First-principles data

We ran MACE-MPA-0 (machine-learned potential) on Ca$_{2}$NiCd$_{3}$Ga$_{4}$ (No. 115) and found that its volume of the conventional unit cell (10 atoms) is 219.5 Å³.

When VFeCoNi (No. 47) is calculated with MACE-MPA-0 (machine-learned potential), the volume of the conventional unit cell is 45.06 Å³ and the number of atoms in the cell is 4.

We ran DFT-r2SCAN on LaY2B6 (R-3m) and found that its volume of the conventional unit cell (hexagonal axes, 27 atoms) is 348.8 Å³.

We ran DFT-r2SCAN on YNbSi (No. 129) and found that its volume of the conventional unit cell is 124.9 Å³ and its number of atoms in the cell is 6.